glassy Ba0.38B0.31Si0.31Ox | r²SCAN+rVV10 (remark: a learned potential made the glass) | harmonic heat capacity (500 K) 0.569 J/(g K) | harmonic heat capacity (600 K) 0.600 J/(g K)
MgZr4Te8 (magnesium zirconium telluride) (space group C2/m) | r²SCAN+rVV10 | states at Fermi level with spin-orbit coupling 0.41 per eV per atom
Ir2MoAl intermetallic (space group P4/mmm) | DFT-r2SCAN | electrons per atom (filled shells, Ir 5d) 8.0 | band centre from the Fermi level (filled shells, Ir 5d) -3.71 eV | electrons per atom (filled shells, Mo 4d) 5.1 | band centre from the Fermi level (filled shells, Mo 4d) -3.24 eV | electrons per atom (filled shells, Al 3p) 2.2 | band centre from the Fermi level (filled shells, Al 3p) -5.19 eV
BaCu2GeS4 (space group P3121) | DFT-r2SCAN | bulk over shear modulus 1.87 | longitudinal sound speed 4.92 km/s | transverse sound speed 2.74 km/s | mean sound speed 3.06 km/s | Debye temperature 327 K | minimum lattice thermal conductivity 0.75 W/(m K)